Simulation summary

Compound  Symmetry  Theory  Result
K3NaN4Cl2  Cm  DFT (r2SCAN)  cell volume 434.9 Å³; number of atoms in the cell 20
HfTi3Si4  Pmm2  DFT (PBE)  unit cell volume (8 atoms) 123.0 Å³; volume per atom 15.38 Å³
rocksalt AgCl  -  PET-MAD-S 1.6 (machine-learned potential)  unit cell volume (Z = 4) 171.6 Å³
Pd5 Sb1 Sc1  P4/mmm, no. 123  DFT (r2SCAN)  unit cell volume (7 atoms) 120.0 Å³; volume per atom 17.14 Å³
SnSi4C3Ge2  R3m  PET-OMat-S (machine-learned potential)  unit cell volume (hexagonal axes, 30 atoms) 469.1 Å³
LaYNb2O8  I-4  DFT (PBE)  cell volume 323.2 Å³; number of formula units Z 2
C11H10F3IN2O3S  P-1, no. 2  r²SCAN+rVV10  unit cell volume (Z = 2) 706.2 Å³
N2 Pb1 Zn2  P-3m1, no. 164  DFT (PBE)  unit cell volume 71.52 Å³; number of formula units Z 1
Hf1 Ni2 Si1  Pmma, no. 51  SevenNet-l3i5 (machine-learned potential)  unit-cell volume 108.1 Å³; number of formula units Z 2
GaAlP2  P3m1  MACE-MPA-0 (machine-learned potential)  cell volume V (4 atoms) 83.76 Å³
C3 In1 N1 Sn3  Pm, no. 6  DFT (r2SCAN)  unit cell volume (8 atoms) 127.5 Å³; volume per atom 15.94 Å³
V6N2O  P-31m  DFT (r2SCAN)  conventional cell volume 94.03 Å³; number of formula units Z 1